First-principles data

K1 O3 Zr1 (space group C2/m); HSE06+BSE; binding energy E$_{b}$ of the lowest-energy direct exciton: 1.949 eV; E$_{opt}$ (first bright exciton): 3.476 eV; n(589 nm) with excitonic effects: 1.969
Al1 H2 N1 (space group P3m1), lattice fixed to that of GaNH$_{2}$; HSE06+BSE; binding energy E$_{b}$ of the lowest-energy direct exciton: 1.046 eV; E$_{opt}$ (first bright exciton): 5.333 eV; n(589 nm) with excitonic effects: 1.943
Cl8 Hf1 Th1 (space group I-4m2), ε$_{biax}$ = +1.5% in the (110) plane; HSE06+BSE (remark: doubtful); binding energy E$_{b}$ of the lowest-energy direct exciton: 0.851 eV; E$_{opt}$ (first bright exciton): 4.133 eV; n(589 nm) with excitonic effects: 2.161
alpha-tetrafluoromethane (space group C2/c), +1.5% (001) biaxial strain, out-of-plane dimension fixed; G0W0+BSE; binding energy E$_{b}$ of the lowest-energy direct exciton: 3.640 eV; E$_{opt}$ (first bright exciton): 12.00 eV; n(589 nm) with excitonic effects: 1.289
Ba1 N8 O1 Si6 (space group Imm2), external pressure of 6 GPa; HSE06+BSE; binding energy E$_{b}$ of the lowest-energy direct exciton: 0.603 eV; n(589 nm) with excitonic effects: 2.102
Cl1 F1 Rb1 (space group I4/mmm), lattice fixed to that of CsClF; HSE06+BSE; binding energy E$_{b}$ of the lowest-energy direct exciton: 3.650 eV; E$_{opt}$ (first bright exciton): 3.255 eV
F3 Li3 Mo1 O3 (space group R3); HSE06+BSE; binding energy E$_{b}$ of the lowest-energy direct exciton: 3.336 eV; E$_{opt}$ (first bright exciton): 3.946 eV
Al1 B2 N3 (space group I-4m2); HSE06+BSE; binding energy E$_{b}$ of the lowest-energy direct exciton: 0.384 eV; E$_{opt}$ (first bright exciton): 4.571 eV; n(589 nm) with excitonic effects: 2.220
hafnium orthosilicate (space group F-43m), +2.4% [110] uniaxial strain; G0W0+BSE; binding energy E$_{b}$ of the lowest-energy direct exciton: 1.256 eV; n(589 nm) with excitonic effects: 1.584
selenium(IV) oxide (space group P2$_{1}$2$_{1}$2$_{1}$); HSE06+BSE; binding energy E$_{b}$ of the lowest-energy direct exciton: 1.008 eV; E$_{opt}$ (first bright exciton): 3.839 eV; n(589 nm) with excitonic effects: 2.226 [lab value: SeO2 (P42/mbc): refractive index 1.76 (at 589 nm)]
naphthalene (C$_{10}$H$_{8}$), external pressure of 0.5 GPa; HSE06+BSE; binding energy E$_{b}$ of the lowest-energy direct exciton: 1.249 eV; E$_{opt}$ (first bright exciton): 3.191 eV; n(589 nm) with excitonic effects: 1.997
Ag2 Al1 F6 Na1 (space group Fm-3m), external pressure of 3 GPa; HSE06+BSE; binding energy E$_{b}$ of the lowest-energy direct exciton: 2.033 eV; n(589 nm) with excitonic effects: 1.587